DFT results

| Crystal | Space group | Method | Result |
|---|---|---|---|
| tetragonal NiK₃H₅ | P4/mbm | r2SCAN | unit cell volume (18 atoms) 295.0 Å³; volume per atom 16.39 Å³ |
| TaGa | Cmmm | PBEsol | unit cell volume (4 atoms) 64.42 Å³; volume per atom 16.10 Å³ |
| orthorhombic La4310 | Cmce | HSE06+D3 | unit cell volume (Z = 4) 803.8 Å³; volume per atom 11.82 Å³ |
| triclinic GaNbF₆ | P1̄ | PET-OMat-S (machine-learned potential) | unit cell volume 173.6 Å³; number of formula units Z 1 |